{"formula": "Co7Ge8NbTe8", "sg": "P1", "xc": "r2SCAN meta-GGA", "shear modulus G [GPa]": 68, "Young's modulus E [GPa]": 167}
{"formula": "TmMgGa", "sg": "#189", "xc": "r2SCAN meta-GGA", "shear modulus G [GPa]": 56.6, "Young's modulus E [GPa]": 133}
{"formula": "pyrargyrite Ag3SbS3", "sg": "#161", "measured": "density 5.85 g/cm³ (pyrargyrite, pure mineral)", "xc": "r2SCAN+rVV10", "shear modulus G [GPa]": 6.7, "Young's modulus E [GPa]": 19.0, "Poisson's coefficient ν": 0.41, "mass per unit volume [g/cc]": 5.86, "incompressibility K [GPa]": 35.6, "A_U": 3.1}
{"formula": "Pd6InO8", "sg": "#225", "xc": "r2SCAN meta-GGA", "shear modulus G [GPa]": 37.4, "Young's modulus E [GPa]": 104, "Poisson's coefficient ν": 0.39, "mass per unit volume [g/cc]": 6.79, "incompressibility K [GPa]": 162, "A_U": 0.04}
{"formula": "Pb2Ce2N2Se3", "sg": "R-3m", "xc": "r2SCAN meta-GGA", "shear modulus G [GPa]": 41, "Young's modulus E [GPa]": 104}
{"formula": "Au3HfTe4", "sg": "#215", "xc": "r2SCAN+rVV10", "shear modulus G [GPa]": 16.3, "Young's modulus E [GPa]": 41.9, "Poisson's coefficient ν": 0.29, "mass per unit volume [g/cc]": 9.13, "incompressibility K [GPa]": 32.5, "A_U": 0.00}
{"formula": "Sr6RhRu2O12", "sg": "C2/m", "xc": "r2SCAN meta-GGA", "shear modulus G [GPa]": 75.0, "Young's modulus E [GPa]": 191, "Poisson's coefficient ν": 0.27, "mass per unit volume [g/cc]": 5.90, "incompressibility K [GPa]": 140, "A_U": 0.34}
{"formula": "CsGaPo2", "sg": "#15", "xc": "r2SCAN+rVV10", "shear modulus G [GPa]": 4.9, "Young's modulus E [GPa]": 13.6}
{"formula": "Ba3NbO6", "sg": "#1", "xc": "r2SCAN meta-GGA", "shear modulus G [GPa]": 29.1, "Young's modulus E [GPa]": 78.3, "Poisson's coefficient ν": 0.34, "mass per unit volume [g/cc]": 5.70, "incompressibility K [GPa]": 81.6, "A_U": 1.4}
{"formula": "DyMnGe", "sg": "#62", "xc": "r2SCAN meta-GGA", "shear modulus G [GPa]": 51}
{"formula": "Sr3Al2Ge3", "sg": "Cmcm", "xc": "r2SCAN meta-GGA", "shear modulus G [GPa]": 25.3, "Young's modulus E [GPa]": 63.1, "Poisson's coefficient ν": 0.25, "mass per unit volume [g/cc]": 4.30, "incompressibility K [GPa]": 40.3, "A_U": 1.3}
{"formula": "SrPd2In", "sg": "P63/mmc", "xc": "r2SCAN meta-GGA", "shear modulus G [GPa]": 25.5, "Young's modulus E [GPa]": 65.2, "Poisson's coefficient ν": 0.28, "mass per unit volume [g/cc]": 7.27, "incompressibility K [GPa]": 43.9, "A_U": 0.94}
{"formula": "Ti2In5", "sg": "#127", "xc": "r2SCAN meta-GGA", "shear modulus G [GPa]": 49.6, "Young's modulus E [GPa]": 123, "Poisson's coefficient ν": 0.24, "mass per unit volume [g/cc]": 7.37, "incompressibility K [GPa]": 79.5, "A_U": 0.06}
{"formula": "Ti3Fe2Pd", "sg": "#123", "xc": "r2SCAN meta-GGA", "shear modulus G [GPa]": 59.0, "Young's modulus E [GPa]": 155, "Poisson's coefficient ν": 0.32, "mass per unit volume [g/cc]": 7.06, "incompressibility K [GPa]": 140, "A_U": 0.02}
{"formula": "PrNi4Cd", "sg": "#216", "xc": "r2SCAN meta-GGA", "shear modulus G [GPa]": 54.6, "Young's modulus E [GPa]": 144, "Poisson's coefficient ν": 0.32, "mass per unit volume [g/cc]": 9.09, "incompressibility K [GPa]": 133, "A_U": 0.10}
{"formula": "V4AlC2S", "sg": "#187", "xc": "r2SCAN meta-GGA", "shear modulus G [GPa]": 135, "Young's modulus E [GPa]": 328, "Poisson's coefficient ν": 0.21, "mass per unit volume [g/cc]": 5.15, "incompressibility K [GPa]": 191, "A_U": 0.14}